Simulation summary

HSE06 with spin–orbit coupling gives holes in TlAgS in Pnma a Seebeck coefficient (1e+18 cm⁻³ doping, 900 K) of 593 uV/K, a Seebeck coefficient (1e+19 cm⁻³ doping, 900 K) of 454 uV/K, a Seebeck coefficient (1e+20 cm⁻³ doping, 900 K) of 264 uV/K and a Seebeck coefficient (1e+21 cm⁻³ doping, 900 K) of 121 uV/K.

r2SCAN predicts that AgIrMnO₆ in P3̄1c has a V/N of 11.3 Å³ per atom.